Computed values

Pd₃Sn₄ [No. 12] / r²SCAN / bulk modulus: 104 GPa
InMg₂N₄Sb [No. 7] / r2SCAN+rVV10 / bulk modulus: 132 GPa
Ni9O14 [P-1] / r2SCAN+U / bulk modulus: 135 GPa
Fe₁₂N₃Pd₄ [No. 123] / r²SCAN / bulk modulus: 192 GPa